Au₄Cu (C2/m) was studied in r²SCAN, where its Cu 3d projected DOS at the Fermi level (states/eV per Cu atom) equals 0.10 and its Au 5d projected DOS at the Fermi level (states/eV per Au atom) equals 0.080.

Within r²SCAN, SnSrS₂F (P4/nmm) is found to have a Sr 4d projected DOS at the Fermi level (states/eV per Sr atom) of 0.014, a Sn 5s projected DOS at the Fermi level (states/eV per Sn atom) of 0.24, a Sn 5p projected DOS at the Fermi level (states/eV per Sn atom) of 0.14, a S 3p projected DOS at the Fermi level (states/eV per S atom) of 0.22 and a F 2p projected DOS at the Fermi level (states/eV per F atom) of 0.004.

Zr₂HfCa₃As₆ (C2/m) was studied in r²SCAN, where its Ca 3d projected DOS at the Fermi level (states/eV per Ca atom) equals 0.074, its Hf 5d projected DOS at the Fermi level (states/eV per Hf atom) equals 0.15, its Zr 4d projected DOS at the Fermi level (states/eV per Zr atom) equals 0.20, its As 4s projected DOS at the Fermi level (states/eV per As atom) equals 0.001 and its As 4p projected DOS at the Fermi level (states/eV per As atom) equals 0.093.

Zn₁₅Ni₂Y₂ (R3̄m) was studied in r²SCAN, where its Y 4d projected DOS at the Fermi level (states/eV per Y atom) equals 1.19, its Ni 3d projected DOS at the Fermi level (states/eV per Ni atom) equals 0.87 and its Zn 3d projected DOS at the Fermi level (states/eV per Zn atom) equals 0.011.

Zn₆NiSr₂ (P3̄m1) was studied in r²SCAN, where its Sr 4d projected DOS at the Fermi level (states/eV per Sr atom) equals 0.70, its Ni 3d projected DOS at the Fermi level (states/eV per Ni atom) equals 0.49 and its Zn 3d projected DOS at the Fermi level (states/eV per Zn atom) equals 0.007.

Within r²SCAN, CuBa₂SbO₆ (I4/mmm) is found to have a Ba 5d projected DOS at the Fermi level (states/eV per Ba atom) of 0.002, a Cu 3d projected DOS at the Fermi level (states/eV per Cu atom) of 0.11, a Sb 5s projected DOS at the Fermi level (states/eV per Sb atom) of 0.012, a Sb 5p projected DOS at the Fermi level (states/eV per Sb atom) of 0.002 and an O 2p projected DOS at the Fermi level (states/eV per O atom) of 0.094.

Hf2Pd2Sn (P4/mbm) was studied in r²SCAN, where its Hf 5d projected DOS at the Fermi level (states/eV per Hf atom) equals 0.62, its Pd 4d projected DOS at the Fermi level (states/eV per Pd atom) equals 0.14, its Sn 5s projected DOS at the Fermi level (states/eV per Sn atom) equals 0.025 and its Sn 5p projected DOS at the Fermi level (states/eV per Sn atom) equals 0.19.

Within r²SCAN, PtLa₂Si₂ (C2/m) is found to have a La 5d projected DOS at the Fermi level (states/eV per La atom) of 0.65, a La 4f projected DOS at the Fermi level (states/eV per La atom) of 0.060, a Pt 5d projected DOS at the Fermi level (states/eV per Pt atom) of 0.16 and a Si 3p projected DOS at the Fermi level (states/eV per Si atom) of 0.19.

Sr6BiO8 (Fm-3m) was studied in r²SCAN, where its Sr 4d projected DOS at the Fermi level (states/eV per Sr atom) equals 0.038, its Bi 6s projected DOS at the Fermi level (states/eV per Bi atom) equals 0.70, its Bi 6p projected DOS at the Fermi level (states/eV per Bi atom) equals 0.002 and its O 2p projected DOS at the Fermi level (states/eV per O atom) equals 0.23.

Pt₂CeSi₂ (P4/nmm) was studied in r²SCAN, where its Ce 5d projected DOS at the Fermi level (states/eV per Ce atom) equals 0.50, its Ce 4f projected DOS at the Fermi level (states/eV per Ce atom) equals 1.04, its Pt 5d projected DOS at the Fermi level (states/eV per Pt atom) equals 0.28 and its Si 3p projected DOS at the Fermi level (states/eV per Si atom) equals 0.30.

Li4PdCd (Cmcm) was studied in r²SCAN, where its Pd 4d projected DOS at the Fermi level (states/eV per Pd atom) equals 0.15 and its Cd 4d projected DOS at the Fermi level (states/eV per Cd atom) equals 0.008.

GaCuMg (Imma) was studied in r²SCAN, where its Cu 3d projected DOS at the Fermi level (states/eV per Cu atom) equals 0.080, its Ga 4s projected DOS at the Fermi level (states/eV per Ga atom) equals 0.098 and its Ga 4p projected DOS at the Fermi level (states/eV per Ga atom) equals 0.30.

Au₈Mg (I4/mmm) was studied in r²SCAN, where its Au 5d projected DOS at the Fermi level (states/eV per Au atom) equals 0.098.

In₄Sc₃Y₂ (Pnma) was studied in r²SCAN, where its Y 4d projected DOS at the Fermi level (states/eV per Y atom) equals 0.79, its Sc 3d projected DOS at the Fermi level (states/eV per Sc atom) equals 0.87, its In 5s projected DOS at the Fermi level (states/eV per In atom) equals 0.011 and its In 5p projected DOS at the Fermi level (states/eV per In atom) equals 0.48.

Within r²SCAN, Ga₉Co₃Y₂ (Cmcm) is found to have an Y 4d projected DOS at the Fermi level (states/eV per Y atom) of 0.47, a Co 3d projected DOS at the Fermi level (states/eV per Co atom) of 0.72, a Ga 4s projected DOS at the Fermi level (states/eV per Ga atom) of 0.022 and a Ga 4p projected DOS at the Fermi level (states/eV per Ga atom) of 0.16.

TaLi₂O₃ (Immm) was studied in r²SCAN, where its Ta 5d projected DOS at the Fermi level (states/eV per Ta atom) equals 0.87 and its O 2p projected DOS at the Fermi level (states/eV per O atom) equals 0.070.